Simulation summary

## NaH<sub>5</sub>P<sub>2</sub>O<sub>6</sub> (Cc)
r²SCAN results
hole effective mass m<sub>h</sub>* at 7° from the (001) normal: 3.2 m₀
hole eff. mass (7° from a): 4.9 m₀
hole effective mass along the b axis: 4.9 m₀

## KScGeCl6 (P-31c)
r2SCAN+rVV10 results
basal-plane hole effective mass: 14 m₀
c-axis hole mass m<sub>h</sub>,c: 26 m₀

## hexagonal perovskite rubidium magnesium hydride (P6<sub>3</sub>/mmc)
r²SCAN results
basal-plane hole effective mass: 1.1 m₀
c-axis hole mass m<sub>h</sub>,c: 0.80 m₀

## ZnSeO3·H2O (P21/c)
r2SCAN+rVV10 results
hole effective mass along the b axis: 1.9 m₀
hole effective mass along a*: 2.2 m₀
c-axis hole mass m<sub>h</sub>,c: 7.9 m₀

## CaGaSnH (P3m1)
r²SCAN results
basal-plane hole effective mass: 0.12 m₀
c-axis hole mass m<sub>h</sub>,c: 0.59 m₀

## La<sub>3</sub>CuO<sub>2</sub>Se<sub>3</sub> (Pnma)
r²SCAN results
hole effective mass along [100]: 0.26 m₀
c-axis hole mass m<sub>h</sub>,c: 1.8 m₀
hole effective mass along the b axis: 2.2 m₀

## MgMo2O2(PO4)2 (P1)
r2SCAN+U results
c-axis hole mass m<sub>h</sub>,c: 0.30 m₀
m*<sub>h</sub> (30° off [110]): 27 m₀

## Cs<sub>2</sub>TlNiOF<sub>5</sub> (I4mm)
r2SCAN+U results
basal-plane hole effective mass: 1.9 m₀

## C<sub>11</sub>H<sub>11</sub>ClN<sub>2</sub>O<sub>2</sub>S (P-1)
r2SCAN+rVV10 results
m*<sub>h</sub> (2° off [110]): 1.5 m₀
m*<sub>h</sub> (10° off [011]): 30 m₀
m*<sub>h</sub> (29° off [1−11]): 45 m₀

## Ba<sub>2</sub>GaSbS<sub>5</sub> (Cmc2<sub>1</sub>)
r2SCAN+rVV10 results
hole effective mass along [100]: 0.58 m₀
c-axis hole mass m<sub>h</sub>,c: 1.1 m₀
hole effective mass along the b axis: 6.7 m₀

## NaHg<sub>2</sub>IO<sub>6</sub> (R-3)
r²SCAN results
basal-plane hole effective mass: 2.1 m₀
c-axis hole mass m<sub>h</sub>,c: 3.8 m₀

## KInSe2 (C2/c)
r2SCAN+rVV10 results
hole effective mass along [100]: 1.6 m₀
hole effective mass along the b axis: 1.6 m₀
hole effective mass perpendicular to the ab plane: 20 m₀

## monoclinic Pb2CeF8 (C2/m, monoclinic)
r2SCAN+rVV10 results
hole effective mass at 14 degrees from the crystallographic c direction: 2.5 m₀
hole effective mass along the b axis: 3.4 m₀
hole effective mass at 14° from the normal to the bc plane: 4.6 m₀

## BaZnOSe (Cmcm)
r²SCAN results
c-axis hole mass m<sub>h</sub>,c: 0.36 m₀
hole effective mass along the b axis: 1.5 m₀
hole effective mass along [100]: 1.9 m₀

## CaInF<sub>3</sub> (R3m)
r²SCAN results
basal-plane hole effective mass: 2.3 m₀
c-axis hole mass m<sub>h</sub>,c: 1.6 m₀

## monoclinic copper niobate (P2<sub>1</sub>/c)
r²SCAN results
hole effective mass at 22° from the normal to the bc plane: 20 m₀
hole effective mass at 22 degrees from the crystallographic c direction: 21 m₀

## GaCl2F (Pnna)
r2SCAN+rVV10 results
hole effective mass along [100]: 1.4 m₀
hole effective mass along the b axis: 3.0 m₀

## Rb<sub>3</sub>La<sub>2</sub>PmSe<sub>6</sub> (C2/m)
r2SCAN+rVV10 results
hole effective mass along [100]: 0.76 m₀
hole effective mass along the b axis: 0.76 m₀
hole effective mass perpendicular to the ab plane: 3.5 m₀

## C<sub>15</sub>H<sub>12</sub>N<sub>6</sub>OPbS<sub>2</sub> (P-1)
r2SCAN+rVV10 results
m*<sub>h</sub> (6° off [01−1]): 5.0 m₀
hole effective mass at 6° from the normal to the bc plane: 30 m₀

## LaGdH<sub>2</sub>Cl<sub>4</sub> (P-6m2)
r2SCAN+rVV10 results
basal-plane hole effective mass: 4.3 m₀

## NaAg<sub>2</sub>HfF<sub>8</sub> (P2/m)
r2SCAN+rVV10 results
hole effective mass along the b axis: 23 m₀
hole effective mass along [101]: 40 m₀

## Cu5Mn2O2(PO4)4 (C2)
r2SCAN+U results
hole effective mass along the b axis: 0.68 m₀
hole effective mass m<sub>h</sub>* at 22° from the (001) normal: 32 m₀

## Rb<sub>2</sub>CdPuSe<sub>4</sub> (P2/m)
r2SCAN+rVV10 results
hole effective mass along a*: 1.6 m₀
hole effective mass along the b axis: 2.5 m₀
c-axis hole mass m<sub>h</sub>,c: 5.2 m₀

## monoclinic Ba4BiAsCl2 (P2/m, monoclinic)
r2SCAN+rVV10 results
hole effective mass along the b axis: 0.38 m₀
hole effective mass along [101]: 2.7 m₀

## PbLa<sub>2</sub>Br<sub>8</sub> (C2/m)
r2SCAN+rVV10 results
m*<sub>h</sub> (16° off [101]): 0.67 m₀
hole effective mass along the b axis: 1.4 m₀

## ErScO<sub>2</sub>Se (P2<sub>1</sub>/m)
r²SCAN results
hole effective mass along the b axis: 0.29 m₀
hole effective mass m<sub>h</sub>* at 15° from the (001) normal: 2.0 m₀
hole eff. mass (15° from a): 10 m₀

## Ga<sub>4</sub>SiSe<sub>7</sub> (Pc)
r2SCAN+rVV10 results
hole effective mass along the b axis: 1.4 m₀
hole effective mass at 18 degrees from the crystallographic c direction: 1.6 m₀
hole effective mass at 18° from the normal to the bc plane: 11 m₀

## KCrVBr<sub>6</sub> (P-31c)
r2SCAN+U+rVV10 results
basal-plane hole effective mass: 26 m₀

## LiPaN2 (I41/amd)
r²SCAN results
basal-plane hole effective mass: 0.62 m₀
c-axis hole mass m<sub>h</sub>,c: 1.6 m₀

## Sr<sub>2</sub>EuSbO<sub>6</sub> (R-3)
r²SCAN results
basal-plane hole effective mass: 3.2 m₀
c-axis hole mass m<sub>h</sub>,c: 3.9 m₀

## C<sub>5</sub>H<sub>7</sub>I<sub>3</sub>N<sub>2</sub> (P-1)
r2SCAN+rVV10 results
hole effective mass at 3 degrees from the crystallographic c direction: 1.2 m₀
hole eff. mass (11° from a): 6.1 m₀

## La<sub>2</sub>MoN<sub>4</sub> (P2<sub>1</sub>/c)
r²SCAN results
hole effective mass at 27° from the normal to the bc plane: 1.0 m₀
hole effective mass along the b axis: 1.4 m₀
m*<sub>h</sub> (6° off [10−1]): 9.6 m₀